A two-dimensional structure of Janus SnSSe (thickness of 4 layers) was studied in DFT-LDA, where its cleavage energy E<sub>cl</sub> equals 0.3 J/m².

BaAgSb (space group P6<sub>3</sub>/mmc, #194) (same cell size and shape as BaAgBi) was studied in DFT-LDA, where its computed electronic band gap equals 0.0 eV.

Within r2SCAN meta-GGA, Pa<sub>9</sub>Sc (space group P4/nmm, #129) is found to have a mass per unit volume of 14.36 g/cm³, an atomization energy per atom of 6.10 eV per atom and a D(E<sub>F</sub>) of 2.149 per eV per atom.

Sc2NbP2H2 (space group R-3m) was studied in a learned potential, which relaxed it where DFT didn't, where its equilibrium volume predicted by a machine-learned interatomic potential equals 13.60 Å3/atom, its formation energy ΔE<sub>f</sub> predicted by a machine-learned interatomic potential (MLIP) for its own relaxed structure equals -0.979 eV per atom and its MLIP E<sub>hull</sub> (MLIP-relaxed structure) equals 111 meV atom⁻¹.